DFT results

The V<sub>Al</sub>-Ca<sub>Al</sub> complex in wurtzite AlN (No. 186) was studied in HSE06 hybrid DFT (remark: Ca_Al–v_Al can rearrange into a lower defect), where its spin magnetic moment in the -2 charge state equals 2 μB and its spin magnetic moment in the -3 charge state equals 1 μB.